AgCd<sub>2</sub>InSe<sub>4</sub> (space group I-42m) by r²SCAN => r2SCAN electron-phonon coupling constant λ at a doping of 0.05 holes per atom 0.189, Allen–Dynes log-average phonon frequency (0.05 holes/atom, r2SCAN) 6.0 meV, T<sub>c</sub> (anisotropic, r2SCAN, 0.05 holes/atom) 0.0 K, r2SCAN-calculated critical temperature for superconductivity at a hole doping level of 0.05 per atom 0.0 K